r²SCAN predicts that MnPdAs₂ in Pmn2₁ has an electrons per atom (filled shells, Mn 3d) of 5.5, a band centre from the Fermi level (filled shells, Mn 3d) of -3.31 eV, an electrons per atom (filled shells, Pd 4d) of 9.2, a band centre from the Fermi level (filled shells, Pd 4d) of -3.82 eV, an electrons per atom (filled shells, As 4s) of 1.7 and a band centre from the Fermi level (filled shells, As 4s) of -11.39 eV.

r²SCAN gives Ba₄Rh₃ZrO₁₂ in R3̄m an electrons per atom (filled shells, O 2p) of 5.0 and a band centre from the Fermi level (filled shells, O 2p) of -3.22 eV.

r2SCAN+rVV10 predicts that C9H11N3O2S in Cc has an electrons per atom (filled shells, C 2p) of 2.6, a band centre from the valence band top (filled shells, C 2p) of -5.59 eV, an electrons per atom (filled shells, H 1s) of 0.6, a band centre from the valence band top (filled shells, H 1s) of -6.69 eV, an electrons per atom (filled shells, O 2p) of 4.6 and a band centre from the valence band top (filled shells, O 2p) of -5.55 eV.

r²SCAN gives SrNi₄GeP₂ in P4/mmm an electrons per atom (filled shells, P 3p) of 4.1 and a band centre from the Fermi level (filled shells, P 3p) of -3.99 eV.

r2SCAN+U predicts that LiMn₂SnO₆ in P1 has an electrons per atom (filled shells, Mn 3d) of 4.8, a band centre from the valence band top (filled shells, Mn 3d) of -4.47 eV, an electrons per atom (filled shells, Sn 5s) of 0.6, a band centre from the valence band top (filled shells, Sn 5s) of -7.32 eV, an electrons per atom (filled shells, Sn 5p) of 0.8 and a band centre from the valence band top (filled shells, Sn 5p) of -5.05 eV.

r²SCAN predicts that Sc₆PtGe₂Se₃ in C2/m has an electrons per atom (filled shells, Sc 3d) of 1.8, a band centre from the Fermi level (filled shells, Sc 3d) of -2.64 eV, an electrons per atom (filled shells, Pt 5d) of 9.1, a band centre from the Fermi level (filled shells, Pt 5d) of -3.68 eV, an electrons per atom (filled shells, Ge 4s) of 1.5 and a band centre from the Fermi level (filled shells, Ge 4s) of -8.44 eV.

r²SCAN predicts that Au₆Zn₁₂Ga in R3̄ has an electrons per atom (filled shells, Ga 4p) of 3.0 and a band centre from the Fermi level (filled shells, Ga 4p) of -4.14 eV.

r²SCAN predicts that CaPtSi in P2₁3 has an electrons per atom (filled shells, Pt 5d) of 9.1, a band centre from the Fermi level (filled shells, Pt 5d) of -4.08 eV, an electrons per atom (filled shells, Si 3p) of 3.3 and a band centre from the Fermi level (filled shells, Si 3p) of -3.29 eV.

r²SCAN predicts that Bi₁₂GaO₂₀ in I23 has an electrons per atom (filled shells, Ga 4p) of 0.8, a band centre from the Fermi level (filled shells, Ga 4p) of -3.12 eV, an electrons per atom (filled shells, O 2p) of 5.0 and a band centre from the Fermi level (filled shells, O 2p) of -2.24 eV.

r2SCAN+rVV10 gives SrY₃Se₄ in Cmmm an electrons per atom (filled shells, Y 4d) of 2.2, an electrons per atom (filled shells, Se 4p) of 4.8 and a band centre from the Fermi level (filled shells, Se 4p) of -5.04 eV.

r2SCAN+U predicts that Cs₂InPu₃O₁₂ in C2/m has an electrons per atom (filled shells, Cs 5p) of 5.9, a band centre from the valence band top (filled shells, Cs 5p) of -7.06 eV, an electrons per atom (filled shells, In 5s) of 0.5, a band centre from the valence band top (filled shells, In 5s) of -6.12 eV, an electrons per atom (filled shells, In 5p) of 0.6 and a band centre from the valence band top (filled shells, In 5p) of -4.00 eV.

r²SCAN predicts that Sc₂MnGe₂ in C2/m has an electrons per atom (filled shells, Sc 3d) of 1.9, a band centre from the Fermi level (filled shells, Sc 3d) of -1.97 eV, an electrons per atom (filled shells, Mn 3d) of 5.7, a band centre from the Fermi level (filled shells, Mn 3d) of -3.04 eV, an electrons per atom (filled shells, Ge 4s) of 1.4 and a band centre from the Fermi level (filled shells, Ge 4s) of -9.27 eV.

r2SCAN+U predicts that Li₄CuTeO₆ in C2 has an electrons per atom (filled shells, Cu 3d) of 9.2, a band centre from the valence band top (filled shells, Cu 3d) of -3.27 eV, an electrons per atom (filled shells, Te 5s) of 0.7, a band centre from the valence band top (filled shells, Te 5s) of -9.42 eV, an electrons per atom (filled shells, Te 5p) of 1.3 and a band centre from the valence band top (filled shells, Te 5p) of -5.61 eV.

r²SCAN predicts that α-calcium digermanide has an electrons per atom (filled shells, Ge 4s) of 1.5, a band centre from the Fermi level (filled shells, Ge 4s) of -9.38 eV, an electrons per atom (filled shells, Ge 4p) of 3.1 and a band centre from the Fermi level (filled shells, Ge 4p) of -3.74 eV.

r2SCAN+rVV10 gives Re2SCl8 in C2/m an electrons per atom (filled shells, Re 5d) of 5.1, a band centre from the valence band top (filled shells, Re 5d) of -4.11 eV, an electrons per atom (filled shells, S 3p) of 3.9, a band centre from the valence band top (filled shells, S 3p) of -4.78 eV, an electrons per atom (filled shells, Cl 3p) of 5.3 and a band centre from the valence band top (filled shells, Cl 3p) of -3.30 eV.

r²SCAN gives Sc₆IrP₂ in P6̄2m an electrons per atom (filled shells, Sc 3d) of 1.9, a band centre from the Fermi level (filled shells, Sc 3d) of -2.04 eV, an electrons per atom (filled shells, Ir 5d) of 8.0, a band centre from the Fermi level (filled shells, Ir 5d) of -3.22 eV, an electrons per atom (filled shells, P 3p) of 4.1 and a band centre from the Fermi level (filled shells, P 3p) of -3.73 eV.

r²SCAN predicts that LaPtIn₆ in P4/mmm has an electrons per atom (filled shells, In 5s) of 1.0, a band centre from the Fermi level (filled shells, In 5s) of -6.25 eV, an electrons per atom (filled shells, In 5p) of 2.1 and a band centre from the Fermi level (filled shells, In 5p) of -3.49 eV.

r²SCAN predicts that Ca₄LaIn₅ in P4/mmm has an electrons per atom (filled shells, In 5p) of 2.6 and a band centre from the Fermi level (filled shells, In 5p) of -1.55 eV.

r²SCAN predicts that Sc₂HfRh₃ in P4/mmm has an electrons per atom (filled shells, Sc 3d) of 1.8, a band centre from the Fermi level (filled shells, Sc 3d) of -2.85 eV, an electrons per atom (filled shells, Hf 5d) of 2.9, a band centre from the Fermi level (filled shells, Hf 5d) of -3.49 eV, an electrons per atom (filled shells, Rh 4d) of 8.4 and a band centre from the Fermi level (filled shells, Rh 4d) of -3.24 eV.

r²SCAN predicts that Mg₂Ga₇Al₂ in P1̄ has an electrons per atom (filled shells, Ga 4s) of 1.2, a band centre from the Fermi level (filled shells, Ga 4s) of -6.12 eV, an electrons per atom (filled shells, Ga 4p) of 2.2, a band centre from the Fermi level (filled shells, Ga 4p) of -3.68 eV, an electrons per atom (filled shells, Al 3p) of 2.0 and a band centre from the Fermi level (filled shells, Al 3p) of -4.44 eV.

r2SCAN+U gives Cs₄UGe₈O₂₀ in P2₁/c an electrons per atom (filled shells, Cs 5p) of 6.0, a band centre from the valence band top (filled shells, Cs 5p) of -8.69 eV, an electrons per atom (filled shells, U 6d) of 1.4, a band centre from the valence band top (filled shells, U 6d) of -5.16 eV, an electrons per atom (filled shells, U 5f) of 2.7 and a band centre from the valence band top (filled shells, U 5f) of -1.11 eV.

r²SCAN predicts that BaBON in P2₁/c has an electrons per atom (filled shells, Ba 5p) of 5.9, a band centre from the valence band top (filled shells, Ba 5p) of -11.67 eV, an electrons per atom (filled shells, B 2p) of 1.2, a band centre from the valence band top (filled shells, B 2p) of -4.22 eV, an electrons per atom (filled shells, O 2p) of 5.1 and a band centre from the valence band top (filled shells, O 2p) of -3.14 eV.

r2SCAN+U predicts that Ba₃FeRu₂O₉ in P6₃mc has an electrons per atom (filled shells, O 2p) of 5.1 and a band centre from the Fermi level (filled shells, O 2p) of -3.59 eV.

r²SCAN predicts that NaLi₂BeF₆ in C2/c has an electrons per atom (filled shells, F 2p) of 5.6 and a band centre from the valence band top (filled shells, F 2p) of -1.33 eV.

r²SCAN predicts that YAuIn in P-62m has an electrons per atom (filled shells, Y 4d) of 2.1, a band centre from the Fermi level (filled shells, Y 4d) of -2.52 eV, an electrons per atom (filled shells, Au 5d) of 9.5, a band centre from the Fermi level (filled shells, Au 5d) of -5.26 eV, an electrons per atom (filled shells, In 5s) of 1.2 and a band centre from the Fermi level (filled shells, In 5s) of -6.04 eV.

r2SCAN+U gives Ba3NpPu2O9 in P-3m1 an electrons per atom (filled shells, Ba 5p) of 5.9, a band centre from the valence band top (filled shells, Ba 5p) of -13.25 eV, an electrons per atom (filled shells, Np 6d) of 1.5, a band centre from the valence band top (filled shells, Np 6d) of -4.19 eV, an electrons per atom (filled shells, Np 5f) of 3.8 and a band centre from the valence band top (filled shells, Np 5f) of -0.89 eV.

r2SCAN+rVV10 gives Rb₂PdIBr₃ in Amm2 an electrons per atom (filled shells, Rb 4p) of 6.0, a band centre from the valence band top (filled shells, Rb 4p) of -9.80 eV, an electrons per atom (filled shells, Pd 4d) of 9.0, a band centre from the valence band top (filled shells, Pd 4d) of -1.63 eV, an electrons per atom (filled shells, I 5p) of 5.4 and a band centre from the valence band top (filled shells, I 5p) of -1.39 eV.

r²SCAN gives Sc₃Zn₂Al in P4/mmm an electrons per atom (filled shells, Sc 3d) of 2.1, a band centre from the Fermi level (filled shells, Sc 3d) of -1.63 eV, an electrons per atom (filled shells, Zn 3d) of 9.9, a band centre from the Fermi level (filled shells, Zn 3d) of -7.27 eV, an electrons per atom (filled shells, Al 3p) of 2.6 and a band centre from the Fermi level (filled shells, Al 3p) of -2.45 eV.

r2SCAN+U gives Na₃Ni(AsO₄)(CO₃) in P2₁/m an electrons per atom (filled shells, As 4p) of 1.2, a band centre from the valence band top (filled shells, As 4p) of -4.75 eV, an electrons per atom (filled shells, O 2p) of 5.0 and a band centre from the valence band top (filled shells, O 2p) of -2.82 eV.

r²SCAN gives YMg₈Cu₄ in I4/mmm an electrons per atom (filled shells, Y 4d) of 2.8, a band centre from the Fermi level (filled shells, Y 4d) of -1.40 eV, an electrons per atom (filled shells, Cu 3d) of 9.8 and a band centre from the Fermi level (filled shells, Cu 3d) of -3.06 eV.

r²SCAN predicts that CuV4Se8 in F-43m has an electrons per atom (filled shells, Cu 3d) of 9.6, a band centre from the Fermi level (filled shells, Cu 3d) of -2.20 eV, an electrons per atom (filled shells, V 3d) of 3.7, a band centre from the Fermi level (filled shells, V 3d) of -1.98 eV, an electrons per atom (filled shells, Se 4p) of 4.5 and a band centre from the Fermi level (filled shells, Se 4p) of -3.00 eV.

r²SCAN gives Ti3SnN2 in P63/mmc an electrons per atom (filled shells, N 2p) of 4.2 and a band centre from the Fermi level (filled shells, N 2p) of -5.57 eV.